DFT results

Crystal & Space group & Case & Theory & Remark & Result \\
\hline
GaAlTe3 & Cc & Si on Ga's site, in the growth that favours it most & r2SCAN+rVV10 with HSE06 band edges & further charges may be stable & formation energy at the VBM for charge state +1 0.14 eV; formation energy at the VBM for charge state 0 1.26 eV; formation energy at the VBM for charge state -1 2.25 eV \\
Rh2O3 & Pbcn & O vacancy, site 4c at 0 0.55 0.25, in the growth that favours it most & r2SCAN with HSE06 band edges & further charges may be stable & formation energy at the VBM for charge state 0 1.41 eV \\
CaTe2O5 & P21/c & Te on Ca's site, in the growth that favours it most & r2SCAN with HSE06 band edges & further charges may be stable & formation energy at the VBM for charge state +4 -5.42 eV; formation energy at the VBM for charge state +3 -4.12 eV; formation energy at the VBM for charge state +2 -3.47 eV; formation energy at the VBM for charge state +1 -0.53 eV; formation energy at the VBM for charge state 0 2.05 eV; formation energy at the VBM for charge state -1 5.41 eV \\
MgAl2TiO6 & R3 & Mg on Al's site, site 3a at 0 0 0.71, in the growth that favours it most & r2SCAN with HSE06 band edges & further charges may be stable & formation energy at the VBM for charge state 0 1.74 eV; formation energy at the VBM for charge state -1 2.99 eV \\